Computed values

Electrons in tetragonal Cd(BH4)2 in #102 was studied in r2SCAN+SOC, where its maximum power factor per unit relaxation time (PF/τ) at 300 K equals 3.3 ×10¹⁰ W/(m K² s), its maximum power factor per unit relaxation time (PF/τ) at 600 K equals 12 ×10¹⁰ W/(m K² s) and its maximum power factor per unit relaxation time (PF/τ) at 900 K equals 23 ×10¹⁰ W/(m K² s). Holes in trigonal Hf2N2S in #164 was studied in r2SCAN+SOC, where its highest power factor normalised by the relaxation time at 900 K with a Seebeck coefficient of magnitude no less than 100 microvolts per K equals 18 ×10¹⁰ W/(m K² s).